First-principles data

At the r²SCAN+rVV10 with HSE06 band edges level, R-3m PtCoO2(01-12) on F-43m BeTe(110) (remark: this method failed a lab check: a barrier's change between two metals on one substrate) shows an electron barrier of 1.64 eV and a hole barrier of 0.748 eV.
Experiment gives Cu on ZrO2 a Schottky barrier for electrons of 3.25 eV (ALD film on (100) Si, internal photoemission). According to r²SCAN+rVV10 with HSE06 band edges, Cu(111) on ZrO2(101) (tetragonal zirconia structure) has an electron barrier of 1.75 eV.